First-principles data

DFT (r2SCAN) run on orthorhombic SrCoO2(2 2 1) surface in Cmcm finished: surface energy per unit area = 0.9 J m-2